Task: estimate the HSE06 result for CdTcO4 in C2/c.
Answer: theoretical band gap Eg 1.65 eV

Task: estimate the r²SCAN+rVV10 result for Tl5I6 in C2/m.
Answer: theoretical band gap Eg 0.00 eV

Task: estimate the B1WC result for Sc2GaN3 in Pmmn.
Answer: theoretical band gap Eg 1.83 eV

Q: What does PBEsol give for a Cr3Mn4(001) slab in I4/mmm (9.7-Å-thick slab)?
A: The theoretical band gap Eg is 0.00 eV.

Q: What does r2SCAN give for Ce2GdPt3Pb3 in Amm2?
A: The theoretical band gap Eg is 0.00 eV.

Q: What does LDA give for CuAgHgSnSe2Te2 in C2 ((010) plane strained biaxially by -0.8%)?
A: The theoretical band gap Eg is 0.00 eV.

Q: What does r²SCAN50 give for Bi2TeO6 in Cmce ((100) plane strained biaxially by -3%)?
A: The theoretical band gap Eg is 5.87 eV.

Q: What does HSE06 give for Rb2NaReO4 in I-4?
A: The theoretical band gap Eg is 2.93 eV.

Q: What does LDA+SOC give for MnFe2MgN in P4/mmm ((001) plane strained biaxially by +1%)?
A: The theoretical band gap Eg is 0.00 eV.

Q: What does HSE06 give for ZnMg4Se2Te3 in I-4m2?
A: The theoretical band gap Eg is 2.50 eV.

Q: What does HSE06 give for Pb5SnSe6 in P-3m1 (ε_biax = +3% in the (11-20) plane, all other strains zero)?
A: The theoretical band gap Eg is 0.63 eV.

Q: What does HSE06 give for the (11-20) surface of MgCuAs in P3m1 (8.2 Å film)?
A: The theoretical band gap Eg is 0.70 eV.

Task: estimate the HSE06 result for Rh3Al in P63/mmc.
Answer: theoretical band gap Eg 0.00 eV

Q: What does r²SCAN+rVV10 give for Cs2LiLuCl6 in Fm-3m?
A: The theoretical band gap Eg is 5.78 eV.

Task: estimate the HSE06+D3 result for zinc-blende magnesium selenide.
Answer: theoretical band gap Eg 3.82 eV
Experimentally, it has a band gap of 4.05 eV (zinc blende, 300 K).

Task: estimate the r2SCAN result for Mg3Ni2Si in Fd-3m.
Answer: theoretical band gap Eg 0.00 eV

Task: estimate the DD-r²SCANH result for KAuC2N2 in R-3m.
Answer: theoretical band gap Eg 6.77 eV

Task: estimate the r²SCAN+rVV10 result for BaSrSn2Se4 in P2/m.
Answer: theoretical band gap Eg 1.25 eV

Q: What does SCAN+rVV10 give for the (10-10) surface of ZrIrAs in P-62m (22.7 Å film)?
A: The theoretical band gap Eg is 0.00 eV.

Q: What does HSE06+D3(BJ) give for C14H10N4S4 in C2/m?
A: The theoretical band gap Eg is 0.00 eV.

Q: What does B3LYP give for gadolinium scandate in Pnma?
A: The theoretical band gap Eg is 6.34 eV.

Task: estimate the LDA result for Ti4CN2O in P2/m.
Answer: theoretical band gap Eg 0.00 eV

Q: What does HSE06 give for a statistically disordered mixed crystal of CaMoxSe1−xO4 (x = 0.5) in I41/a?
A: The theoretical band gap Eg is 5.17 eV.

Task: estimate the r2SCAN result for Rh2NiSb in Pmmn.
Answer: theoretical band gap Eg 0.00 eV